{"compound": "cubic Cs2LiAmI6", "space_group": "Fm-3m", "method": "r²SCAN+rVV10", "other spins edge below the valence band top [eV]": 0.35, "other spins edge above the conduction band bottom [eV]": 2.88}
{"compound": "AgCrP2Se6", "space_group": "C2", "method": "r²SCAN+rVV10", "other spins edge below the valence band top [eV]": 0.07, "other spins edge above the conduction band bottom [eV]": 0.69}